compound & symmetry & theory & result \\
\hline
Ni6TiSi4 & P-6m2 & DFT-PBEsol & formation energy -0.67 eV per atom \\
C$_{11}$H$_{15}$Cl$_{2}$NO$_{6}$ & P$\bar{1}$, triclinic & r2SCAN+rVV10 & electrons per atom (filled shells, N 2p) 3.3; band centre from the valence band top (filled shells, N 2p) -7.75 eV; electrons per atom (filled shells, Cl 3p) 5.1; band centre from the valence band top (filled shells, Cl 3p) -3.64 eV \\